Calculated properties

With r2SCAN meta-GGA, we obtain for the (031) surface of orthorhombic Bi₂WO₆ (bismuth tungsten oxide) in Aea2 a surface energy of 0.7 J/m2.